DFT results

Task: estimate the r2SCAN+U result for vanadium dioxyfluoride (VO2F) (space group Pmm2, orthorhombic).
Answer: cell volume V 57.76 Å³ and number of atoms in the cell 4